Calculated properties

monoclinic Ba2La2Co4O11 [P2/m] | r2SCAN+U | stiffness coefficient c11 233 GPa | stiffness coefficient c12 84.4 GPa | stiffness coefficient c13 81.4 GPa | stiffness coefficient c22 244 GPa | stiffness coefficient c23 114 GPa | stiffness coefficient c33 218 GPa
cubic MoNi4Rh [F-43m] | r2SCAN meta-GGA | unscreened plasma frequency 2.99 eV | root-mean-square Fermi velocity 2.16 ×10⁵ m/s | resistivity–mean free path product (ρλ) 13.3 ×10⁻¹⁶ Ω m² | spin polarization of the current -2 %
TaCo [P63/mmc] | r2SCAN meta-GGA | density of states at the Fermi energy 0.82 per eV per atom
orthorhombic Hf2RhIr [Pmmn] | r2SCAN meta-GGA | ΔH_f -1.0 eV atom⁻¹